DFT results

compound & symmetry & system & theory & electronic heat capacity coefficient [mJ/(mol K²)] \\
\hline
Ti6VCrMn8 & I4/mmm & - & PBEsol+DMFT & 37.63 \\
CoIrAl2 & I4/mmm & on the lattice of CoNiAl2 & PBEsol+DMFT & 4.728 \\
RuSn$_2$ & I4/mcm, no. 140 & -2% biaxial strain parallel to (110) & PBEsol+DMFT & 5.496 \\
CoGaGe & - & (110) thin film, film thickness ~10 Å, plane indexed on the ordered lattice, Ni replacing the outermost Co atoms & PBEsol+DMFT & 4.731 \\